Simulation summary

| compound | theory | remark | result |
|---|---|---|---|
| amorphous 24.2Ga2O3-48.4SnO2-27.3ZnO (mol%) | r2SCAN+rVV10 | a learned potential made the glass | harmonic heat capacity (100 K) 0.183 J/(g K); harmonic heat capacity (150 K) 0.271 J/(g K); harmonic heat capacity (200 K) 0.341 J/(g K); harmonic heat capacity (250 K) 0.393 J/(g K); harmonic heat capacity (300 K) 0.431 J/(g K); harmonic heat capacity (400 K) 0.480 J/(g K) |
| amorphous Co40Fe40Hf20 alloy | r2SCAN | a learned potential made the glass; some cells are partly ordered | harmonic heat capacity (500 K) 0.298 J/(g K); harmonic heat capacity (600 K) 0.300 J/(g K) |
| amorphous Ni65Zn35 alloy | r2SCAN | a learned potential made the glass; some cells are partly ordered | harmonic heat capacity (500 K) 0.398 J/(g K); harmonic heat capacity (600 K) 0.401 J/(g K) |
| a-Sb22Te65Se13 | r2SCAN+rVV10 | a learned potential made the glass | harmonic heat capacity (500 K) 0.206 J/(g K); harmonic heat capacity (600 K) 0.207 J/(g K) |